{"compound": "monoclinic C10H20Br2GeS4", "space_group": "P2/c", "method": "r2SCAN+rVV10", "electron effective mass [m_e]": 1.10}
{"compound": "Sc2Ti5Ge2N10", "space_group": "P-3m1", "system": "(0001) surface", "method": "DFT (r2SCAN)", "surface energy σ [J/m²]": 0.1}
{"compound": "tetragonal Ag2CdSe4", "space_group": "I41/a", "method": "rMS-RPBEl", "mean atomic volume [A^3/atom]": 24}
{"compound": "monoclinic MnFe3Ni8", "space_group": "C2", "system": "Co on the Fe site (next to 12 Ni), 1 in 12", "method": "DFT (r2SCAN)", "average DOS within approximately ±0.4 eV of the Fermi level [states/eV per atom]": 0.659, "spin polarization ratio near the Fermi energy [%]": -57.01, "total magnetization of the cell [μ_B]": 71.85, "maximum site-projected spin moment [μ_B]": 3.630}